Simulation summary

With DFT-r2SCAN, we obtain for Sr2LaIrO6 (C2/m) a conduction-band density-of-states effective mass of 3.9 m_0, an effective DOS N_c (T = 300 K) of 1.9e+20 per cm³, a separation between the lowest conduction band and the next one of the same spin of 0.04 eV, a valence-band hole effective mass of 2.9 m_0, a density of states effective mass of holes of 3.5 m_0 and a valence-band effective DOS at 300 K of 1.7e+20 per cm³.
Calculations on Cs2KTaTe4 (I-42m) with r2SCAN+rVV10 yield a conduction-band density-of-states effective mass of 0.84 m_0, an effective DOS N_c (T = 300 K) of 1.9e+19 per cm³, an energy separation to the next conduction band of 0.07 eV, a valence-band hole effective mass of 1.1 m_0, a density of states effective mass of holes of 1.7 m_0 and a valence-band effective DOS at 300 K of 5.7e+19 per cm³.
Calculations on FeF3·9H2O (R3) with r2SCAN+U+rVV10 yield a conduction-band density-of-states effective mass of 36 m_0, an effective DOS N_c (T = 300 K) of 5.5e+21 per cm³, a separation between the lowest conduction band and the next one of the same spin of 0.00 eV, a separation between the spin-up and spin-down conduction band minima of 2.59 eV, a valence-band hole effective mass of 11 m_0 and a density of states effective mass of holes of 8.6 m_0.
Calculations on C9H13Cl2CuN3 (P-1) with r2SCAN+rVV10 yield a conduction-band density-of-states effective mass of 17 m_0, an effective DOS N_c (T = 300 K) of 1.7e+21 per cm³, a separation between the lowest conduction band and the next one of the same spin of 0.23 eV, a valence-band hole effective mass of 46 m_0, a density of states effective mass of holes of 14 m_0 and a valence-band effective DOS at 300 K of 1.3e+21 per cm³.
With r2SCAN+rVV10, we obtain for KTl3Pu2Se6 (C2/m) a conduction-band density-of-states effective mass of 14 m_0, an effective DOS N_c (T = 300 K) of 1.4e+21 per cm³, a separation between the lowest conduction band and the next one of the same spin of 0.00 eV, a valence-band hole effective mass of 3.2 m_0, a density of states effective mass of holes of 3.3 m_0 and a valence-band effective DOS at 300 K of 1.5e+20 per cm³.
Calculations on Li3FeH7 (Cm) with DFT-r2SCAN yield a conduction-band density-of-states effective mass of 2.9 m_0, an effective DOS N_c (T = 300 K) of 1.3e+20 per cm³, an energy separation to the next conduction band of 1.81 eV, a valence-band hole effective mass of 13 m_0, a density of states effective mass of holes of 29 m_0 and a valence-band effective DOS at 300 K of 3.9e+21 per cm³.
With DFT-r2SCAN, we obtain for SrHfO3 (R-3) a conduction-band density-of-states effective mass of 0.46 m_0, an effective DOS N_c (T = 300 K) of 7.9e+18 per cm³, an energy separation to the next conduction band of 1.06 eV, a valence-band hole effective mass of 3.2 m_0, a density of states effective mass of holes of 9.6 m_0 and a valence-band effective DOS at 300 K of 7.4e+20 per cm³.
Calculations on C38H32As2 (C2) with r2SCAN+rVV10 yield a conduction-band density-of-states effective mass of 8.3 m_0, an effective DOS N_c (T = 300 K) of 5.9e+20 per cm³, an energy separation to the next conduction band of 0.00 eV, a valence-band hole effective mass of 24 m_0, a density of states effective mass of holes of 8.1 m_0 and a valence-band effective DOS at 300 K of 5.8e+20 per cm³.
With r2SCAN+rVV10, we obtain for CsRbK2OCl2 (I4mm) a conduction-band density-of-states effective mass of 0.46 m_0, an effective DOS N_c (T = 300 K) of 7.9e+18 per cm³, an energy separation to the next conduction band of 0.93 eV, a valence-band hole effective mass of 1.9 m_0, a density of states effective mass of holes of 6.1 m_0 and a valence-band effective DOS at 300 K of 3.8e+20 per cm³.
Calculations on Fe4Ti2O9 (P-1) with r2SCAN+U yield a conduction-band density-of-states effective mass of 13 m_0, an effective DOS N_c (T = 300 K) of 1.2e+21 per cm³, a separation between the lowest conduction band and the next one of the same spin of 0.00 eV, a separation between the spin-up and spin-down conduction band minima of 0.40 eV, a valence-band hole effective mass of 14 m_0 and a density of states effective mass of holes of 7.5 m_0.
With DFT-r2SCAN, we obtain for Rb3K(O2)4 (I-42m) a conduction-band density-of-states effective mass of 22 m_0, an effective DOS N_c (T = 300 K) of 2.6e+21 per cm³, a separation between the lowest conduction band and the next one of the same spin of 0.00 eV, a valence-band hole effective mass of 17 m_0, a density of states effective mass of holes of 12 m_0 and a valence-band effective DOS at 300 K of 1e+21 per cm³.
With DFT-r2SCAN, we obtain for Cm2O2(CO3) (Cmcm) a conduction-band density-of-states effective mass of 1.3 m_0, an effective DOS N_c (T = 300 K) of 3.9e+19 per cm³, a separation between the lowest conduction band and the next one of the same spin of 0.00 eV, a valence-band hole effective mass of 12 m_0, a density of states effective mass of holes of 17 m_0 and a valence-band effective DOS at 300 K of 1.8e+21 per cm³.
With DFT-r2SCAN, we obtain for BiGaV2O8 (P-3m1) a conduction-band density-of-states effective mass of 6.2 m_0, an effective DOS N_c (T = 300 K) of 3.8e+20 per cm³, an energy separation to the next conduction band of 0.00 eV, a valence-band hole effective mass of 1.9 m_0, a density of states effective mass of holes of 4.7 m_0 and a valence-band effective DOS at 300 K of 2.5e+20 per cm³.
Calculations on K2MoAs2O9 (P21/c) with DFT-r2SCAN yield a conduction-band density-of-states effective mass of 7.7 m_0, an effective DOS N_c (T = 300 K) of 5.4e+20 per cm³, an energy separation to the next conduction band of 0.00 eV, a valence-band hole effective mass of 11 m_0, a density of states effective mass of holes of 17 m_0 and a valence-band effective DOS at 300 K of 1.8e+21 per cm³.
Calculations on Ag2BeSiSe4 (I-4) with DFT-r2SCAN yield a conduction-band density-of-states effective mass of 0.18 m_0, an effective DOS N_c (T = 300 K) of 1.9e+18 per cm³, an energy separation to the next conduction band of 0.64 eV, a valence-band hole effective mass of 1.1 m_0, a density of states effective mass of holes of 3.1 m_0 and a valence-band effective DOS at 300 K of 1.4e+20 per cm³.
With DFT-r2SCAN, we obtain for cubic LaOF (F-43m) a conduction-band density-of-states effective mass of 20 m_0, an effective DOS N_c (T = 300 K) of 2.2e+21 per cm³, an energy separation to the next conduction band of 0.50 eV, a valence-band hole effective mass of 8.0 m_0, a density of states effective mass of holes of 24 m_0 and a valence-band effective DOS at 300 K of 2.9e+21 per cm³.
Calculations on BaCuMgF7 (P21/c) with DFT-r2SCAN yield a conduction-band density-of-states effective mass of 25 m_0, an effective DOS N_c (T = 300 K) of 3.1e+21 per cm³, a separation between the lowest conduction band and the next one of the same spin of 0.00 eV, a valence-band hole effective mass of 11 m_0, a density of states effective mass of holes of 14 m_0 and a valence-band effective DOS at 300 K of 1.3e+21 per cm³.
Calculations on Ca4Al6O12Te (I-43m) with DFT-r2SCAN yield a conduction-band density-of-states effective mass of 0.40 m_0, an effective DOS N_c (T = 300 K) of 6.3e+18 per cm³, an energy separation to the next conduction band of 1.57 eV, a valence-band hole effective mass of 18 m_0, a density of states effective mass of holes of 28 m_0 and a valence-band effective DOS at 300 K of 3.7e+21 per cm³.
With DFT-r2SCAN, we obtain for LiRu3O8 (P21/c) a conduction-band density-of-states effective mass of 12 m_0, an effective DOS N_c (T = 300 K) of 1.1e+21 per cm³, a separation between the lowest conduction band and the next one of the same spin of 0.00 eV, a valence-band hole effective mass of 2.2 m_0, a density of states effective mass of holes of 4.0 m_0 and a valence-band effective DOS at 300 K of 2e+20 per cm³.
With r2SCAN+rVV10, we obtain for C3H10N10O (P-1) a conduction-band density-of-states effective mass of 4.3 m_0, an effective DOS N_c (T = 300 K) of 2.2e+20 per cm³, an energy separation to the next conduction band of 0.00 eV, a valence-band hole effective mass of 15 m_0, a density of states effective mass of holes of 7.9 m_0 and a valence-band effective DOS at 300 K of 5.5e+20 per cm³.
With r2SCAN+rVV10, we obtain for BaLaBr5 (C2/c) a conduction-band density-of-states effective mass of 29 m_0, an effective DOS N_c (T = 300 K) of 4e+21 per cm³, an energy separation to the next conduction band of 0.00 eV, a valence-band hole effective mass of 1.2 m_0, a density of states effective mass of holes of 1.2 m_0 and a valence-band effective DOS at 300 K of 3.4e+19 per cm³.
With r2SCAN+rVV10, we obtain for CsNaHgS2 (Cmme) a conduction-band density-of-states effective mass of 0.51 m_0, an effective DOS N_c (T = 300 K) of 9.2e+18 per cm³, an energy separation to the next conduction band of 0.25 eV, a valence-band hole effective mass of 1.8 m_0, a density of states effective mass of holes of 3.8 m_0 and a valence-band effective DOS at 300 K of 1.9e+20 per cm³.
With r2SCAN+rVV10, we obtain for Pb3GeBr8 (R-3m) a conduction-band density-of-states effective mass of 0.71 m_0, an effective DOS N_c (T = 300 K) of 1.5e+19 per cm³, an energy separation to the next conduction band of 0.64 eV, a valence-band hole effective mass of 1.8 m_0, a density of states effective mass of holes of 2.5 m_0 and a valence-band effective DOS at 300 K of 1e+20 per cm³.
Calculations on Sr2FeInO5 (Cmc21) with r2SCAN+U yield a conduction-band density-of-states effective mass of 4.6 m_0, an effective DOS N_c (T = 300 K) of 2.4e+20 per cm³, a separation between the lowest conduction band and the next one of the same spin of 0.00 eV, a valence-band hole effective mass of 5.3 m_0, a density of states effective mass of holes of 8.4 m_0 and a valence-band effective DOS at 300 K of 6.1e+20 per cm³.
Calculations on RbPdAlF6 (Pnma) with DFT-r2SCAN yield a conduction-band density-of-states effective mass of 28 m_0, an effective DOS N_c (T = 300 K) of 3.8e+21 per cm³, a separation between the lowest conduction band and the next one of the same spin of 0.00 eV, a valence-band hole effective mass of 6.5 m_0, a density of states effective mass of holes of 16 m_0 and a valence-band effective DOS at 300 K of 1.6e+21 per cm³.
Calculations on NaTlNpS3 (P21/m) with r2SCAN+rVV10 yield a conduction-band density-of-states effective mass of 9.9 m_0, an effective DOS N_c (T = 300 K) of 7.8e+20 per cm³, a separation between the lowest conduction band and the next one of the same spin of 0.00 eV, a valence-band hole effective mass of 1.2 m_0, a density of states effective mass of holes of 2.5 m_0 and a valence-band effective DOS at 300 K of 1e+20 per cm³.
With r2SCAN+rVV10, we obtain for Cs2SnI2Cl4 (I4/mmm) a conduction-band density-of-states effective mass of 0.44 m_0, an effective DOS N_c (T = 300 K) of 7.2e+18 per cm³, an energy separation to the next conduction band of 3.79 eV, a valence-band hole effective mass of 1.5 m_0, a density of states effective mass of holes of 3.0 m_0 and a valence-band effective DOS at 300 K of 1.3e+20 per cm³.
With r2SCAN+rVV10, we obtain for SrYAgTeSe2 (Cmcm) a conduction-band density-of-states effective mass of 1.1 m_0, an effective DOS N_c (T = 300 K) of 3e+19 per cm³, an energy separation to the next conduction band of 0.11 eV, a valence-band hole effective mass of 0.55 m_0, a density of states effective mass of holes of 1.2 m_0 and a valence-band effective DOS at 300 K of 3.3e+19 per cm³.
With r2SCAN+rVV10, we obtain for Cs2RbAcCl6 (C2/m) a conduction-band density-of-states effective mass of 0.47 m_0, an effective DOS N_c (T = 300 K) of 8e+18 per cm³, an energy separation to the next conduction band of 0.71 eV, a valence-band hole effective mass of 8.4 m_0, a density of states effective mass of holes of 7.4 m_0 and a valence-band effective DOS at 300 K of 5.1e+20 per cm³.
Calculations on Li2LaCeF8 (I-4) with r2SCAN+U yield a conduction-band density-of-states effective mass of 50 m_0, an effective DOS N_c (T = 300 K) of 8.8e+21 per cm³, a separation between the lowest conduction band and the next one of the same spin of 0.01 eV, a separation between the spin-up and spin-down conduction band minima of 0.86 eV, a density of states effective mass of holes of 36 m_0 and a valence-band effective DOS at 300 K of 5.4e+21 per cm³.
With DFT-r2SCAN, we obtain for Cs3PdF5 (P4/mbm) a conduction-band density-of-states effective mass of 43 m_0, an effective DOS N_c (T = 300 K) of 7.1e+21 per cm³, an energy separation to the next conduction band of 0.00 eV, a density of states effective mass of holes of 45 m_0, a valence-band effective DOS at 300 K of 7.6e+21 per cm³ and an E(VB) − E(VB−1) of 0.00 eV.
With r2SCAN+rVV10, we obtain for Rb2LiPaTe4 (P2/m) a conduction-band density-of-states effective mass of 17 m_0, an effective DOS N_c (T = 300 K) of 1.7e+21 per cm³, an energy separation to the next conduction band of 0.00 eV, a valence-band hole effective mass of 1.8 m_0, a density of states effective mass of holes of 4.3 m_0 and a valence-band effective DOS at 300 K of 2.3e+20 per cm³.